Calculated properties

At the SevenNet-l3i5 (machine-learned potential) level, CuAgIn4 in P4/mmm, No. 123 shows an incompressibility of 49 GPa. According to r2SCAN, Ba2In2O5 in C2/c, No. 15 has an effective hole mass along a direction 31° from the a axis of 0.50 m_e, a b-axis hole mass mh,b of 1.8 m_e and a hole effective mass at 31° from the c* axis of 2.0 m_e. At the HSE06 with spin–orbit coupling level, the AlGaN (Al content 93.75%)/AlGaN (Al content 25%) heterojunction on a (0001) GaN substrate (remark: this method failed a lab check: barrier for holes) shows a valence band offset Ev(Al0.9375Ga0.0625N) − Ev(Al0.25Ga0.75N) of -0.293 eV. At the PBEsol level, Mg3Hg2ZnTe6 in P3m1, No. 156 (remark: without LO-TO splitting) shows an ω_max(Γ) of 276 cm-1.